DFT results

[r²SCAN] Mg4AuSn (R-3m): formation enthalpy = -0.33 eV per atom
[r2SCAN+rVV10] Cmc21 HfGeTe4(010) on P-4m2 InGaSb2(100) [zincblende (110)]: work of separation per unit area = 0.19 J/m2, shortest interatomic distance across the interface = 2.80 angstrom, interface dipole potential = 0.46 eV
[r²SCAN] tetragonal Pd2Y2Ca (P4/mbm, no. 127): Fermi-level DOS projected onto Ca 3d orbitals (per eV per Ca atom) = 0.64, Fermi-level DOS projected onto Y 4d orbitals (per eV per Y atom) = 1.15, Fermi-level DOS projected onto Pd 4d orbitals (per eV per Pd atom) = 0.14
[r²SCAN] Zn4BeSi2O8(O2) (P21): formation enthalpy = -2.08 eV per atom
[r2SCAN+rVV10] melt-quenched amorphous 69.5SiO2-19.8Al2O3-10.8SrO (mol%) (remark: a learned potential made the glass): Born effective charge averaged over Al atoms = 2.69 e, Born effective charge averaged over O atoms = -1.68 e, Born effective charge averaged over Si atoms = 3.14 e, Born effective charge averaged over Sr atoms = 2.46 e
[HSE] triclinic SnAu2K2S4 (P-1, no. 2), manganese substituting for tin: (1+/0) defect level above the top of the valence band = 0.27 eV, (1+/0) defect level below the bottom of the conduction band = 2.40 eV, (0/1-) defect level above the top of the valence band = 0.84 eV, (0/1-) defect level below the bottom of the conduction band = 1.82 eV, (1-/2-) defect level above the top of the valence band = 1.78 eV, (1-/2-) defect level below the bottom of the conduction band = 0.89 eV
[r²SCAN] monoclinic Pd3Hg2 (C2/m, no. 12): minimum optical phonon frequency ω_min at the Γ point (imaginary modes negative) = 81.29 cm^-1
[r2SCAN shifted to the HSE06 gap] SmTbO2Te (I4mm) (remark: 4f levels left out): calculated absorption threshold measured from the band-gap energy = 1.04 eV, direct absorption onset at α = 10 μm⁻¹ = 3.12 eV, direct absorption coefficient at 589 nm = 0.00 per μm, theoretical maximum power conversion efficiency of a 0.5 μm thick solar cell from direct absorption = 2.9 %